Calculated properties

Task: estimate the DFT-r2SCAN result for Sb$_3$O$_7$ (Imma).
Answer: unscreened plasma energy of free electrons 1.89 eV, least unscreened plasma energy over polarisations 0.12 eV, lowest plasmon 1.64 eV, width of clear window above plasmon 0.98 eV, sunlight absorbed by an opaque piece 77 % and daylight through a 10 nm film 94 %